DFT results

r2SCAN predicts that CuRh(SO4)2 (C2/m) has a unit cell volume of 276.7 Å³ and a number of atoms in the cell of 24.
r2SCAN gives Sr₄Cu₃NiGe₂Si₂ (Fmm2, orthorhombic) a unit cell volume (Z = 4) of 1049 Å³.
PET-OMat-S (machine-learned potential) gives In₂Ga₄PSb₅ (Cm, monoclinic) a unit cell volume (24 atoms) of 729.7 Å³.
PBEsol gives NaFeO₂ (C2/m, monoclinic) a unit cell volume of 83.05 Å³, a number of formula units Z of 2 and a volume per atom of 10.38 Å³.
r2SCAN predicts that Zr₃TiN₅ (C2/m, monoclinic) has a unit cell volume of 1676 Å³ and a number of formula units Z of 16.
PET-MAD-S 1.6 (machine-learned potential) gives Au₃TaSe₄ (P4̄3m, cubic) a unit cell volume of 216.1 Å³ and a number of atoms in the cell of 8.
B3LYP gives CaTiSiO5 (C2/c) a unit cell volume of 377.0 Å³ and a number of atoms in the cell of 32.
PBEsol predicts that Ag₂CoAl (P3m1, trigonal) has a unit cell volume of 58.29 Å³, a number of formula units Z of 1 and a volume per atom of 14.57 Å³.
PBE predicts that 3R-AgNiO₂ (R3̄m, rhombohedral) has a unit cell volume (hexagonal axes) of 140.2 Å³ and a number of formula units Z of 3.
SevenNet-l3i5 (machine-learned potential) gives HfSiO₄ (P2, monoclinic) a unit cell volume of 335.8 Å³ and a number of atoms in the cell of 18.
MACE-MPA-0 (machine-learned potential) gives ordered Zr₀.₅Ti₀.₅Al₃ (P4/mmm, tetragonal) a unit cell volume (8 atoms) of 130.8 Å³.
HSE06 predicts that Mg2SiO4 (Fd-3m) has a unit cell volume of 523.0 Å³, a number of formula units Z of 8 and a volume per atom of 9.339 Å³.
PBEsol predicts that Sc₂Se₃ (R3̄, rhombohedral) has a unit cell volume (hexagonal axes) of 712.2 Å³, a number of atoms in the cell of 30 and a volume per atom of 23.74 Å³.
HSE06 gives MgWMn₂B₄ (Pmmm, orthorhombic) a unit cell volume of 75.80 Å³, a number of formula units Z of 1 and a volume per atom of 9.475 Å³.
r2SCAN gives VSiSb (P4/nmm) a unit cell volume (Z = 2) of 97.94 Å³.
r2SCAN+D3(BJ) predicts that C₁₂H₁₆CdN₂S₈ (C2/m, monoclinic) has a unit cell volume of 1057 Å³ and a number of atoms in the cell of 78.